DFT results

amorphous Zn₀.₅Sn₀.₃₈Ga₀.₁₂O₁.₄₄ / r2SCAN+rVV10 (remark: a learned potential made the glass) / cv (harmonic, 500 K): 0.503 J g⁻¹ K⁻¹ / cv (harmonic, 600 K): 0.518 J g⁻¹ K⁻¹
amorphous Ti₀.₆₃Al₀.₂₄La₀.₁₃O₁.₈₁₅ / r2SCAN+rVV10 (remark: a learned potential made the glass) / cv (harmonic, 100 K): 0.214 J g⁻¹ K⁻¹ / cv (harmonic, 150 K): 0.347 J g⁻¹ K⁻¹ / cv (harmonic, 200 K): 0.456 J g⁻¹ K⁻¹ / cv (harmonic, 250 K): 0.540 J g⁻¹ K⁻¹ / cv (harmonic, 300 K): 0.603 J g⁻¹ K⁻¹ / cv (harmonic, 400 K): 0.684 J g⁻¹ K⁻¹
amorphous silicon aluminum oxynitride (Al/(Si+Al) = 0.17, N/(N+O) = 0.05) / r2SCAN+rVV10 (remark: a learned potential made the glass) / cv (harmonic, 500 K): 0.976 J g⁻¹ K⁻¹ / cv (harmonic, 600 K): 1.04 J g⁻¹ K⁻¹
amorphous La59Si41 oxide / r2SCAN+rVV10 (remark: a learned potential made the glass) / cv (harmonic, 100 K): 0.192 J g⁻¹ K⁻¹ / cv (harmonic, 150 K): 0.271 J g⁻¹ K⁻¹ / cv (harmonic, 200 K): 0.329 J g⁻¹ K⁻¹ / cv (harmonic, 250 K): 0.373 J g⁻¹ K⁻¹ / cv (harmonic, 300 K): 0.407 J g⁻¹ K⁻¹ / cv (harmonic, 400 K): 0.455 J g⁻¹ K⁻¹
amorphous As31Se69 / r2SCAN+rVV10 (remark: a learned potential made the glass) / cv (harmonic, 500 K): 0.315 J g⁻¹ K⁻¹ / cv (harmonic, 600 K): 0.317 J g⁻¹ K⁻¹
amorphous Ge₀.₃₇Si₀.₁₈Se₀.₄₅ / r2SCAN+rVV10 (remark: a learned potential made the glass) / cv (harmonic, 500 K): 0.358 J g⁻¹ K⁻¹ / cv (harmonic, 600 K): 0.361 J g⁻¹ K⁻¹
amorphous B₀.₄₇Al₀.₃₃Si₀.₂O₁.₆ / r2SCAN+rVV10 (remark: a learned potential made the glass) / cv (harmonic, 100 K): 0.290 J g⁻¹ K⁻¹ / cv (harmonic, 150 K): 0.451 J g⁻¹ K⁻¹ / cv (harmonic, 200 K): 0.592 J g⁻¹ K⁻¹ / cv (harmonic, 250 K): 0.713 J g⁻¹ K⁻¹ / cv (harmonic, 300 K): 0.816 J g⁻¹ K⁻¹ / cv (harmonic, 400 K): 0.976 J g⁻¹ K⁻¹
amorphous Fe₀.₆₂Mo₀.₁W₀.₀₈B₀.₂ / r²SCAN (remark: a learned potential made the glass) / cv (harmonic, 500 K): 0.386 J g⁻¹ K⁻¹ / cv (harmonic, 600 K): 0.392 J g⁻¹ K⁻¹
amorphous Co₀.₆₄Fe₀.₁₉B₀.₁₇ / r²SCAN (remark: a learned potential made the glass; some cells are partly ordered) / cv (harmonic, 100 K): 0.229 J g⁻¹ K⁻¹ / cv (harmonic, 150 K): 0.323 J g⁻¹ K⁻¹ / cv (harmonic, 200 K): 0.378 J g⁻¹ K⁻¹ / cv (harmonic, 250 K): 0.412 J g⁻¹ K⁻¹ / cv (harmonic, 300 K): 0.434 J g⁻¹ K⁻¹ / cv (harmonic, 400 K): 0.459 J g⁻¹ K⁻¹
amorphous La₀.₅Hf₀.₂₈Nb₀.₂₂O₁.₈₆ / r2SCAN+rVV10 (remark: a learned potential made the glass) / cv (harmonic, 500 K): 0.382 J g⁻¹ K⁻¹ / cv (harmonic, 600 K): 0.393 J g⁻¹ K⁻¹
amorphous Si-H (5 at.% H, balance Si, density 2.243 g/cm³) / r2SCAN+rVV10 (remark: a learned potential made the glass) / cv (harmonic, 100 K): 0.302 J g⁻¹ K⁻¹ / cv (harmonic, 150 K): 0.471 J g⁻¹ K⁻¹ / cv (harmonic, 200 K): 0.596 J g⁻¹ K⁻¹ / cv (harmonic, 250 K): 0.682 J g⁻¹ K⁻¹ / cv (harmonic, 300 K): 0.740 J g⁻¹ K⁻¹ / cv (harmonic, 400 K): 0.809 J g⁻¹ K⁻¹
amorphous Al68Hf19Si13 oxide / r2SCAN+rVV10 (remark: a learned potential made the glass) / cv (harmonic, 100 K): 0.175 J g⁻¹ K⁻¹ / cv (harmonic, 150 K): 0.289 J g⁻¹ K⁻¹ / cv (harmonic, 200 K): 0.387 J g⁻¹ K⁻¹ / cv (harmonic, 250 K): 0.468 J g⁻¹ K⁻¹ / cv (harmonic, 300 K): 0.532 J g⁻¹ K⁻¹ / cv (harmonic, 400 K): 0.620 J g⁻¹ K⁻¹